Calculated properties

compound	symmetry	case	theory	remark	result
tetragonal TiAuIn<sub>2</sub>	P4/mmm	-	r²SCAN	-	E<sub>f</sub> -0.28 eV atom⁻¹
triclinic Sr<sub>2</sub>RhRuO<sub>8</sub>	P1	-	r2SCAN and HSE06	-	highest polar LO phonon frequency 819 cm^-1
Sr3SiO	Pnma	Cl on O's site	r2SCAN+rVV10 with HSE06 band edges	further charges may be stable	E(+/0) - E<sub>VBM</sub> 0.70 eV; E<sub>CBM</sub> - E(+/0) 0.01 eV
cubic SrZrO<sub>3</sub> (110) with a CaZrO<sub>3</sub> (001) overlayer	-	-	r2SCAN+rVV10	-	work of separation 3.08 J m-2; closest atomic contact across the interface 2.09 Å; potential step due to the interface dipole -0.306 eV
orthorhombic Er<sub>3</sub>Cu<sub>4</sub>Ge<sub>4</sub>	Immm	-	r²SCAN	-	number of electrons in occupied 5d states per Er atom 2.3; E<sub>F</sub>-referenced center of mass of the occupied Er 5d partial DOS -2.90 eV; number of electrons in occupied 3d states per Cu atom 9.7; E<sub>F</sub>-referenced center of mass of the occupied Cu 3d partial DOS -3.40 eV; number of electrons in occupied 4s states per Ge atom 1.4; E<sub>F</sub>-referenced center of mass of the occupied Ge 4s partial DOS -9.10 eV
rhombohedral Ge<sub>4</sub>SnSe<sub>3</sub>Te<sub>2</sub>	R3m	-	GW (G0W0 from r2SCAN)	-	calculated VBM–CBM gap 0.54 eV
Si (111) covered by Y<sub>3</sub>Si<sub>5</sub>, with interfacial Be	-	-	r²SCAN	-	γ<sub>int</sub> 0.17 J m-2
triclinic MgLa<sub>2</sub>FeSe<sub>5</sub>S	P1	-	HSE	-	total magnetic moment per atom 0.08 μB per atom
tetragonal CdYSn<sub>2</sub>	P4/mmm	-	PET-MAD-S 1.6 (machine-learned potential)	-	E<sub>f</sub> -0.48 eV atom⁻¹
trigonal Sb<sub>2</sub>Se	P-3m1	-	rev-vdW-DF2	-	ρ 6.15 g/cc; energy above the lowest-energy combination of other phases 5 meV/atom; DOS(E<sub>F</sub>) 0.06 per eV per atom
monoclinic Ti<sub>2</sub>TaNbSe<sub>8</sub>	Cm	-	PET-OMAD-S (machine-learned potential)	-	compression modulus 47 GPa
RbBa3TaO6	R-3c	-	r²SCAN	-	electric field gradient (EFG) V<sub>zz</sub> at rubidium nuclei -20.4 ×10²¹ V/m²; (V<sub>xx</sub> − V<sub>yy</sub>)/V<sub>zz</sub> at the Rb site 0.00; magnitude of the Rb quadrupole coupling constant 65.8 MHz; highest Rb NQR frequency 32.9 MHz; electric field gradient (EFG) V<sub>zz</sub> at barium nuclei -19.5 ×10²¹ V/m²; (V<sub>xx</sub> − V<sub>yy</sub>)/V<sub>zz</sub> at the Ba site 0.08
rhombohedral SnGeSc4Te8	R3m, #160	-	r²SCAN	-	electron effective mass m* 0.87 m_e
tetragonal LuAsO<sub>4</sub> (lutetium arsenate)	I4<sub>1</sub>/amd	-	r²SCAN	-	mean on-site interatomic force constant (IFC) for Lu 237 N/m; mean on-site interatomic force constant (IFC) for As 808 N/m; mean on-site interatomic force constant (IFC) for O 275 N/m
orthorhombic PdGeSe(0 1 0) surface	Pca2<sub>1</sub>	-	r2SCAN+rVV10	-	valence band maximum below the vacuum level 5.62 eV
rhombohedral Mn<sub>6</sub>TeO<sub>12</sub>	R-3	-	HSE	-	E<sub>f</sub> -1.67 eV atom⁻¹